{"formula": "tetragonal In₃NSb₂", "sg": "I4̄m2, no. 119", "xc": "TM", "cell volume (12 atoms) [Å³]": 321.5, "volume per atom [Å³]": 26.79}
{"formula": "BaCd4La", "sg": "F-43m", "xc": "BEEF-vdW", "cell volume [Å³]": 707.5, "number of formula units Z": 4}
{"formula": "cubic VFeBi", "sg": "F4̄3m, no. 216", "xc": "PET-OMat-S (machine-learned potential)", "cell volume (12 atoms) [Å³]": 209.3, "volume per atom [Å³]": 17.44}
{"formula": "rhombohedral B₈N₄As₃P", "sg": "R3m, no. 160", "xc": "DFT (PBEsol)", "cell volume (hexagonal axes, Z = 3) [Å³]": 452.8}
{"formula": "orthorhombic Gd₃CuO₆", "sg": "Cmc2₁, no. 36", "xc": "r²SCAN+U", "cell volume [Å³]": 551.6, "number of atoms in the cell": 40, "volume per atom [Å³]": 13.79}
{"formula": "orthorhombic MgPt₂In", "sg": "Cmcm, no. 63", "xc": "HSE06 hybrid DFT", "cell volume (16 atoms) [Å³]": 265.9}
{"formula": "monoclinic Zn₄SSe₂Te", "sg": "C2/m, no. 12", "xc": "HSE06 hybrid DFT", "cell volume [Å³]": 316.7, "number of formula units Z": 2}
{"formula": "trigonal Sc₂AlB₃N₆", "sg": "P3m1, no. 156", "xc": "r²SCAN+D3(BJ)", "cell volume (12 atoms) [Å³]": 127.2}
{"formula": "rhombohedral RbMoBr₆", "sg": "R3̄m, no. 166", "xc": "DFT (PBEsol)", "cell volume (hexagonal axes) [Å³]": 754.2, "number of formula units Z": 3, "volume per atom [Å³]": 31.43}
{"formula": "Mg2GeZnO4", "sg": "P4mm", "xc": "DFT (PBE)", "cell volume [Å³]": 95.69, "number of atoms in the cell": 8}
{"formula": "tetragonal GeS₂", "sg": "I4̄2d, no. 122", "xc": "r2SCAN meta-GGA", "cell volume (12 atoms) [Å³]": 290.5}
{"formula": "monoclinic MnNiSi", "sg": "P2₁/m, no. 11", "xc": "r2SCAN meta-GGA", "cell volume (Z = 6) [Å³]": 216.9}
{"formula": "orthorhombic Cd₂Hg₂SSe₃", "sg": "Amm2, no. 38", "xc": "HSE06 hybrid DFT", "cell volume [Å³]": 454.3, "number of formula units Z": 2}
{"formula": "tetragonal CaPbZr₂O₆", "sg": "P4/mmm, no. 123", "xc": "DFT (PBEsol)", "cell volume [Å³]": 139.9, "number of atoms in the cell": 10, "volume per atom [Å³]": 13.99}
{"formula": "tetragonal CeBi₂O₄Cl", "sg": "P4/mmm, no. 123", "xc": "r²SCAN+U", "cell volume (8 atoms) [Å³]": 139.9}
{"formula": "Mg3Zn2CdO6", "sg": "Pm", "xc": "r2SCAN meta-GGA", "cell volume [Å³]": 150.3, "number of atoms in the cell": 12, "volume per atom [Å³]": 12.53}
{"formula": "orthorhombic Rb₂PtSe₂", "sg": "Immm, no. 71", "xc": "DFT (PBEsol)", "cell volume [Å³]": 286.6, "number of atoms in the cell": 10, "volume per atom [Å³]": 28.66}
{"formula": "NaAuC2", "sg": "P4/mmm", "xc": "TM", "cell volume (Z = 1) [Å³]": 69.89}
{"formula": "tetragonal HfZrB₂", "sg": "P4/mmm, no. 123", "xc": "r2SCAN meta-GGA", "cell volume [Å³]": 57.64, "number of formula units Z": 1}
{"formula": "hexagonal CaNiPd₃Ga₆", "sg": "P6̄m2, no. 187", "xc": "HSE06 hybrid DFT", "cell volume (11 atoms) [Å³]": 180.9}
{"formula": "CsCl-type CoAl", "xc": "PET-OMat-S (machine-learned potential)", "cell volume [Å³]": 23.18, "number of atoms in the cell": 2, "volume per atom [Å³]": 11.59}
{"formula": "cubic Na₂Se", "sg": "Pn3̄m, no. 224", "xc": "r2SCAN meta-GGA", "cell volume [Å³]": 244.4, "number of atoms in the cell": 6, "volume per atom [Å³]": 40.73}
{"formula": "orthorhombic InGa₄P₂Bi₃", "sg": "Imm2, no. 44", "xc": "PET-MAD-S 1.6 (machine-learned potential)", "cell volume [Å³]": 554.0, "number of formula units Z": 2, "volume per atom [Å³]": 27.70}
{"formula": "In3AlPAs3", "sg": "Pmm2", "xc": "DFT (PBEsol)", "cell volume [Å³]": 207.9, "number of formula units Z": 1, "volume per atom [Å³]": 25.99}
{"formula": "hexagonal MgPt₂Si", "sg": "P6₃/mmc, no. 194", "xc": "r2SCAN meta-GGA", "cell volume (8 atoms) [Å³]": 127.0}
{"formula": "orthorhombic Y₂Pt₅Au", "sg": "Pbam, no. 55", "xc": "r2SCAN meta-GGA", "cell volume (Z = 2) [Å³]": 280.0}
{"formula": "orthorhombic MgPd₂Zn", "sg": "Cmmm, no. 65", "xc": "DFT (PBEsol)", "cell volume (8 atoms) [Å³]": 115.6}
{"formula": "CsCl-type RuSi", "sg": "Pm-3m", "xc": "PET-OMAD-S (machine-learned potential)", "cell volume [Å³]": 24.61, "number of formula units Z": 1, "volume per atom [Å³]": 12.30}
{"formula": "NiPt2", "sg": "I4/mmm", "xc": "HSE06 hybrid DFT", "cell volume (6 atoms) [Å³]": 84.55}
{"formula": "tetragonal LiNd₂AgAs₄", "sg": "P4̄m2, no. 115", "xc": "DFT (PBE)", "cell volume [Å³]": 169.7, "number of atoms in the cell": 8, "volume per atom [Å³]": 21.21}
{"formula": "CdMnP", "sg": "P4/nmm", "xc": "r2SCAN meta-GGA", "cell volume [Å³]": 104.9, "number of formula units Z": 2}
{"formula": "tetragonal Hf₃ZrO₈", "sg": "P4̄2m, no. 111", "xc": "PET-MAD-S 1.6 (machine-learned potential)", "cell volume (12 atoms) [Å³]": 133.9, "volume per atom [Å³]": 11.16}